{"formula": "tetragonal tantalum dioxyfluoride (TaO2F)", "sg": "P4/mmm, No. 123", "xc": "rSCAN", "cell volume (Z = 1) [Å³]": 60.51}
{"formula": "orthorhombic barium indate (Ba2In2O5)", "sg": "Ima2, No. 46", "xc": "MACE-MPA-0+D3(BJ) (machine-learned potential)", "cell volume (Z = 4) [Å³]": 627.0, "volume per atom [Å³]": 17.42}
{"formula": "K2NiF4-type Sr2MnO4", "xc": "PBEsol", "remark": "not the ground state", "cell volume [Å³]": 177.0, "number of atoms in the cell": 14, "volume per atom [Å³]": 12.65}
{"formula": "CuCdAlO3", "sg": "P3m1", "xc": "PBEsol", "cell volume (Z = 1) [Å³]": 63.00}
{"formula": "orthorhombic CsZr5As3", "sg": "Cmcm, No. 63", "xc": "r²SCAN", "cell volume [Å³]": 901.8, "number of atoms in the cell": 36}
{"formula": "C2H8FN4O4P", "sg": "Cc", "xc": "r2SCAN+D3(BJ)", "cell volume (80 atoms) [Å³]": 726.3}
{"formula": "TiPdNi2Ge4", "sg": "Pm", "xc": "LDA", "cell volume (8 atoms) [Å³]": 116.3}
{"formula": "ZrVW2", "sg": "P4/mmm", "xc": "LAK", "cell volume (Z = 1) [Å³]": 68.95}
{"formula": "PtPdCo3", "sg": "Imm2", "xc": "MACE-MPA-0 (machine-learned potential)", "cell volume (Z = 2) [Å³]": 130.5}
{"formula": "trigonal ordered Sc0.5In0.5N", "sg": "P3m1, No. 156", "xc": "PET-OMat-S+D3(BJ) (machine-learned potential)", "cell volume (4 atoms) [Å³]": 59.76}
{"formula": "BNbO4", "sg": "I41/amd", "xc": "PBE", "cell volume [Å³]": 218.3, "number of atoms in the cell": 24}
{"formula": "tetragonal Li4SrN2", "sg": "I4_1/amd, No. 141", "xc": "WC", "cell volume [Å³]": 394.0, "number of atoms in the cell": 28}
{"formula": "Sr2Al3", "sg": "Fdd2", "xc": "r2SCAN+D3(BJ)+SOC", "cell volume (40 atoms) [Å³]": 1097}
{"formula": "tetragonal Cs2MoI5Br", "sg": "I4mm, No. 107", "xc": "r2SCAN+U+rVV10", "cell volume (Z = 2) [Å³]": 722.5, "volume per atom [Å³]": 40.14}
{"formula": "tetragonal Cr2Zn", "sg": "I4/mmm, No. 139", "xc": "mBEEF", "remark": "not the ground state; doubtful", "cell volume [Å³]": 72.44, "number of atoms in the cell": 6}
{"formula": "rhombohedral K16LiV8Mn7H48", "sg": "R3m, No. 160", "xc": "r2SCAN+rVV10", "cell volume (hexagonal axes, 240 atoms) [Å³]": 3055}
{"formula": "α-mercurous molybdate", "xc": "r²SCAN", "cell volume (28 atoms) [Å³]": 460.3}
{"formula": "orthorhombic Co2RhAl3", "sg": "Cmmm, No. 65", "xc": "PET-OMat-S (machine-learned potential)", "cell volume (12 atoms) [Å³]": 147.6}
{"formula": "cubic palladium dioxide (PdO2)", "sg": "Fd-3m, No. 227", "xc": "r²SCAN", "cell volume [Å³]": 626.9, "number of formula units Z": 16}
{"formula": "tetragonal cesium metaphosphate (CsPO3)", "sg": "P-42_1c, No. 114", "xc": "r2SCAN0", "cell volume [Å³]": 871.6, "number of atoms in the cell": 40, "volume per atom [Å³]": 21.79}
{"formula": "triclinic HfSe2I2", "sg": "P-1, No. 2", "xc": "PET-MAD-S 1.6+D3(BJ) (machine-learned potential)", "cell volume [Å³]": 318.5, "number of formula units Z": 2}
{"formula": "Ti3Pd5", "sg": "P4/mmm", "xc": "PET-OMat-S (machine-learned potential)", "cell volume (8 atoms) [Å³]": 125.4}
{"formula": "GaBP2", "sg": "R3m", "xc": "PBE", "cell volume (hexagonal axes, Z = 3) [Å³]": 193.0}
{"formula": "TbCo4Ga", "sg": "P6/mmm", "xc": "PBE", "cell volume [Å³]": 255.8, "number of atoms in the cell": 18}
{"formula": "ZrTi2N2O", "sg": "I4mm", "xc": "PBEsol", "cell volume (12 atoms) [Å³]": 123.8}
{"formula": "orthorhombic RhPtSb", "sg": "Pnma, No. 62", "xc": "r²SCAN", "cell volume [Å³]": 207.2, "number of formula units Z": 4}
{"formula": "trigonal TiSi2S6", "sg": "P-31m, No. 162", "xc": "r²SCAN", "cell volume [Å³]": 155.8, "number of formula units Z": 1, "volume per atom [Å³]": 17.31}
{"formula": "orthorhombic Mo3TiSe8", "sg": "Pmm2, No. 25", "xc": "PBE+D3(BJ)", "cell volume (Z = 1) [Å³]": 238.4}
{"formula": "trigonal Na2ThAs2", "sg": "P-3m1, No. 164", "xc": "PBEsol", "cell volume [Å³]": 129.2, "number of atoms in the cell": 5}
{"formula": "tetragonal Ti4PtBi2", "sg": "I4/mcm, No. 140", "xc": "r²SCAN", "cell volume [Å³]": 577.9, "number of atoms in the cell": 28}
{"formula": "orthorhombic K2Pt3Se4", "sg": "Fmmm, No. 69", "xc": "revTPSS", "cell volume (36 atoms) [Å³]": 951.4}
{"formula": "monoclinic Zn3Fe8GaO16", "sg": "Pm, No. 6", "xc": "r2SCAN+U", "cell volume (Z = 1) [Å³]": 301.0}